Calculated properties

DFT-r2SCAN predicts that orthorhombic nickel digermanide (NiGe2) [Cmce, #64] has a convex hull distance ΔE_hull of 89 meV/atom, an E_coh per atom of 4.22 eV/atom, a N(E_F) of 0.37 per eV per atom, a band-structure Sommerfeld coefficient γ_band of 2.58 mJ/(mol K²) and a mass density of 7.62 g/cm³. DFT-r2SCAN predicts that monoclinic Ni3PdPt [C2/m, #12] has a convex hull distance ΔE_hull of 89 meV/atom, an E_coh per atom of 4.73 eV/atom, a N(E_F) of 0.92 per eV per atom, a band-structure Sommerfeld coefficient γ_band of 10.80 mJ/(mol K²), a mass density of 12.42 g/cm³ and an E_form (SOC) of 0.017 eV/atom.